Calculations on TiNbN (Pmmn) with r²SCAN yield a first-neighbor distance r(Ti–N) of 2.06 Å and a first-neighbor distance r(Nb–N) of 2.19 Å.

With r²SCAN, we obtain for Be4WO7 (F-43m) an electric field gradient Vzz at Be of 0.00 ×10²¹ V/m² and an electric field gradient Vzz at W of 0.00 ×10²¹ V/m².

With r2SCAN+rVV10 shifted to the HSE06 gap, we obtain for C12H11BrO4S (P-1) a refractive index at 589 nm for light polarized at 54° to b of 1.61, a RI at 589 nm (31° from the c axis) of 1.82 and a refractive index at 589 nm in a direction 26° from the a axis of 1.97.

Calculations on InS2Ti (R-3m) with r²SCAN yield an electric field gradient Vzz at In of 7.71 ×10²¹ V/m², an asymmetry parameter of the electric field gradient at In of 0.01, an In quadrupolar coupling constant CQ (absolute value) of 144 MHz, a maximum indium nuclear quadrupole resonance (NQR) frequency of 24.0 MHz, an electric field gradient Vzz at Ti of -2.15 ×10²¹ V/m² and an asymmetry parameter of the electric field gradient at Ti of 0.00.